## Ga4Pd4Ba3 (I-43m)
r2SCAN meta-GGA results
colour CIELAB (L*): 73
colour CIELAB (a*): 5
colour CIELAB (b*): -1
colour CIELAB (C*): 5

## NiRh14Zn (Amm2)
r2SCAN meta-GGA results
volume: 13.6 Å³ per atom

## ZnRu4V3 (Pmmm)
r2SCAN meta-GGA results
nearest neighbours (V–Ru): 2.51 Å
nearest neighbours (Ru–Zn): 2.59 Å

## NbZrTe4 (C2/m)
r2SCAN meta-GGA results
bulk modulus: 21 GPa

## Si-I, Cu at an interstitial site (Cu(i)), optimal growth conditions for forming the defect
r2SCAN with HSE06 band edges results
formation energy with Fermi level at valence band top (charge +1): 0.96 eV
formation energy with Fermi level at valence band top (charge 0): 2.00 eV

## AlGaIn3P5 (Cm)
DFT (PBEsol) results
Vickers hardness (empirical estimate): 5.721 GPa
longitudinal speed of sound in a polycrystal: 5.396 km/s
transverse speed of sound in a polycrystal: 2.980 km/s
elastic Debye temperature: 346.6 K

## Zr5Y3CsN9 (P3m1)
r2SCAN+rVV10 results
bulk modulus: 178 GPa

## RhMoNb2 (P4/mmm)
r2SCAN meta-GGA results
unscreened plasma energy of free electrons: 5.67 eV
least unscreened plasma energy over polarisations: 5.49 eV
lowest plasmon: 10.50 eV
plasmonic quality −ε1/ε2 at 633 nm: 0.35
sunlight absorbed by an opaque piece: 34 %
daylight through a 10 nm film: 13 %

## C18H22Cl4N10O3Re2 (C2/m)
r2SCAN+rVV10 shifted to the HSE06 gap results
refractive index at 589 nm (at 40° from a): 1.78
refractive index at 589 nm (along b): 1.81
refractive index at 589 nm (at 34° from c): 1.89

## rock-salt BaS (Fm-3m)
HSE06+D3 results
electronic permittivity: 4.37
experiment: electronic permittivity = 4.64 (rock-salt)

## Re3Si4 (I4/mmm), 4 GPa
SG4 results
volume: 12.8 Å³ per atom

## ZrHg3S2F6 (P-3m1)
r2SCAN shifted to the HSE06 gap results
refractive index at 589 nm (across c): 2.01
refractive index at 589 nm (along c): 1.86

## BaCa2P2O8 (R-3)
r2SCAN meta-GGA results
strongest infrared line: 976 cm-1
strongest infrared line's intensity: 3539 km/mol
total infrared intensity: 8520 km/mol
highest polar longitudinal frequency: 1118 cm-1

## Al3Fe5 (Cmmm), uniaxially strained by -1.5% along [001]
WC results
magnetic moment: 0.40 μB per atom

## Ni4AuFe2 (Imm2)
PET-OMat-S (machine-learned potential) results
lowest optical phonon at the zone centre (negative if imaginary): 67.08 cm⁻¹

## Au2NbZrGe4 (P4mm)
r2SCAN meta-GGA results
states at Fermi level with spin-orbit coupling: 0.25 per eV per atom